DFT results

At the r2SCAN+U level, MgMnVO4 (C2221) shows a net magnetic moment μ of 0.00 μ_B/atom. According to r²SCAN, Mo2CH (R-3m) has a net magnetic moment μ of 0.00 μ_B/atom. At the r2SCAN+rVV10 level, C12H12CoN4O4 (C2/c) shows a net magnetic moment μ of 0.00 μ_B/atom. At the r²SCAN level, Pd9Pt2Ag (P4/mmm) shows a net magnetic moment μ of 0.30 μ_B/atom. According to DFT-LDA, Pd2Pt2NiCu3 (P4/mmm) (2 + 2 superlattice) has a net magnetic moment μ of 0.17 μ_B/atom. According to r²SCAN, MgMn4S8 (R-3m) has a net magnetic moment μ of 0.33 μ_B/atom. At the r²SCAN level, Ti4Mn4H (I4/mmm) shows a net magnetic moment μ of 0.49 μ_B/atom. At the r²SCAN level, Mn3Ge2 (R-3m) shows a net magnetic moment μ of 0.00 μ_B/atom. At the PBE+U level, berthierite (FeSb2S4) (remark: in its own antiferromagnetic order) shows a net magnetic moment μ of 0.00 μ_B/atom. According to r2SCAN+rVV10, Ti4SnTe8 (F-43m) has a net magnetic moment μ of 0.00 μ_B/atom. According to r²SCAN, La3Ni3Si7 (Amm2) has a net magnetic moment μ of 0.00 μ_B/atom. At the r²SCAN level, Bi2SbTe (R-3m) shows a net magnetic moment μ of 0.00 μ_B/atom. According to r²SCAN, ScTiAs (P4/nmm) (remark: the magnetic order is undecided) has a net magnetic moment μ of 0.00 μ_B/atom. According to r²SCAN, lithium tetrachlorogallate (LiGaCl4) (P21/c) has a net magnetic moment μ of 0.00 μ_B/atom. According to r2SCAN+rVV10, EuSb2F12 (C2) has a net magnetic moment μ of 0.46 μ_B/atom. At the r²SCAN level, RaSrCaFeS6 (F-43m) (spins alternating (001) planes) shows a net magnetic moment μ of 0.00 μ_B/atom.